DFT results

crystal & functional & ΔEv (film relative to the substrate) [eV] & ΔEc (film relative to the substrate) [eV] \\
\hline
Cmcm Al2TiO5(010)/Fd-3m Ge(111), fit 2 & r²SCAN+rVV10 with HSE06 band edges & -3.73 & 0.322 \\